Simulation summary

r2SCAN gives lutetium tantalate (LuTaO₄) (I4₁/a, no. 88) a m_n* parallel to the (001) plane of 2.1 m_0 and an electron effective mass along c of 21 m_0.
r2SCAN predicts that Ag2Zn3Al3 (C2/m) has a zz component of the Ag electric-field-gradient tensor in its principal axis system of -4.13 ×10²¹ V/m² and a η_Q(Ag) of 0.38.
r2SCAN predicts that YV₂Ru₂ intermetallic (I4/mmm, no. 139) has an absorption cross section per unit volume of a small sphere in water from 400 to 700 nm of 9.5 μm²/μm³ and an absorption cross section per unit volume of a small sphere in water from 700 to 1350 nm of 5.3 μm²/μm³.
r2SCAN+rVV10 gives KNpS₃ (potassium neptunium sulfide) (Pm3̄m, no. 221) a spectral reflectance R(λ) at 450 nm of 26 %, a spectral reflectance R(λ) at 550 nm of 23 %, a spectral reflectance R(λ) at 633 nm of 25 % and a spectral reflectance R(λ) at 650 nm of 26 %.